Li₃Pb (space group Fm3̄m) by DFT (r2SCAN) => volume of the conventional unit cell 296.0 Å³, number of formula units Z 4, volume per atom 18.50 Å³
BeB2 (space group P63/mmc) by DFT (PBE) => volume of the conventional unit cell (6 atoms) 39.00 Å³
ordered Mg₀.₅Zn₁.₅PbTe₃ (space group Pmm2) by DFT (PBEsol) => volume of the conventional unit cell (12 atoms) 409.2 Å³
Be₂CoS₃ (space group I4̄m2) by r2SCANh => volume of the conventional unit cell 189.0 Å³, number of formula units Z 2
Sc₃Cu₄Ge₄ (space group Immm) by r2SCAN+rVV10 => volume of the conventional unit cell 342.8 Å³, number of atoms in the cell 22
MgGa₂O(BO₃)₂ (space group R32) by DFT (r2SCAN) => volume of the conventional unit cell (hexagonal axes, 36 atoms) 445.0 Å³, volume per atom 12.36 Å³
CrFeIr6 (space group Pmma) by PET-OMat-S (machine-learned potential) (remark: not the ground state) => volume of the conventional unit cell 222.9 Å³, number of formula units Z 2, volume per atom 13.93 Å³
Sc5Ir6Al (space group Immm) by DFT (r2SCAN) => volume of the conventional unit cell (Z = 2) 384.2 Å³, volume per atom 16.01 Å³
LaBiTe (space group Pnma) by DFT (PBEsol) => volume of the conventional unit cell (12 atoms) 380.1 Å³
Ca₂AgGa (space group P4/mmm) by DFT (r2SCAN) => volume of the conventional unit cell 98.44 Å³, number of atoms in the cell 4
MoSSe (space group P6₃mc) by GFN1-xTB (tight binding) (remark: doubtful: it relaxed to a cell whose proportions differ from the given one's by over 8%) => volume of the conventional unit cell 113.4 Å³, number of atoms in the cell 6
Fe₃Co₄Ga₂ (space group P3̄m1) by SevenNet-l3i5 (machine-learned potential) => volume of the conventional unit cell (Z = 1) 105.4 Å³
Pt₅Cd₃ (space group P4/mmm) by BEEF-vdW => volume of the conventional unit cell 139.4 Å³, number of formula units Z 1
BaYZn3Ag (space group Cc) by PET-OMat-S (machine-learned potential) => volume of the conventional unit cell (Z = 4) 595.1 Å³
CuAl₃As₂Se₂ (space group P4̄m2) by DFT (r2SCAN) => volume of the conventional unit cell 177.9 Å³, number of atoms in the cell 8, volume per atom 22.24 Å³
Na₃TlY₂O₆ (space group C2/m) by DFT (r2SCAN) => volume of the conventional unit cell (Z = 2) 328.1 Å³
InCuHfSe₃ (space group Cmcm) by DFT (PBEsol) => volume of the conventional unit cell (Z = 4) 526.6 Å³
Rh2Ga2Ge (space group P-3m1) by HISS => volume of the conventional unit cell 75.74 Å³, number of atoms in the cell 5, volume per atom 15.15 Å³
SrLa₂Se₃ (space group P3̄m1) by DFT (LDA) => volume of the conventional unit cell 164.1 Å³, number of formula units Z 1
CsCu₃Zn₂Ti₂O₁₀Cl (space group P3̄m1) by DFT (r2SCAN) => volume of the conventional unit cell 295.6 Å³, number of formula units Z 1
Li₇Ir₂ (space group P3̄m1) by DFT (r2SCAN) => volume of the conventional unit cell 119.9 Å³, number of atoms in the cell 9
ZnSnAs2 (space group P-4m2) by hybrid DFT (HSE06) => volume of the conventional unit cell 101.9 Å³, number of formula units Z 1, volume per atom 25.46 Å³
ZnSe (space group R3m) by DFT (r2SCAN) => volume of the conventional unit cell (hexagonal axes) 682.3 Å³, number of atoms in the cell 30
Sc₅In₄Ga (space group P4/mmm) by PET-OMAD-S (machine-learned potential) => volume of the conventional unit cell 208.6 Å³, number of formula units Z 1, volume per atom 20.86 Å³
Zn₂PCl₂ (space group C2/m) by DFT (r2SCAN) => volume of the conventional unit cell (20 atoms) 416.4 Å³
Ba2Pt2Au2BiAsSn2 (space group Pm) by SOGGA11 => volume of the conventional unit cell (Z = 1) 250.3 Å³
InPd₂Sb (space group P6̄m2) by DFT (PBEsol) => volume of the conventional unit cell 79.14 Å³, number of atoms in the cell 4, volume per atom 19.79 Å³
ordered Ta₀.₁₂₅Nb₀.₈₇₅P (space group P2/m) by MACE-MPA-0 (machine-learned potential) => volume of the conventional unit cell 261.2 Å³, number of atoms in the cell 16
hexagonal close-packed Al by revPBE+D3(BJ) => volume of the conventional unit cell 30.92 Å³, number of atoms in the cell 2
ZrGeO4 (space group I41/a) by DFT (r2SCAN) => volume of the conventional unit cell (Z = 4) 252.2 Å³
CsErVBr6 (space group P312) by r2SCAN+U+rVV10 => volume of the conventional unit cell (9 atoms) 339.2 Å³, volume per atom 37.69 Å³
Hf2Al3 (space group Fdd2) by DFT (r2SCAN) => volume of the conventional unit cell 718.0 Å³, number of formula units Z 8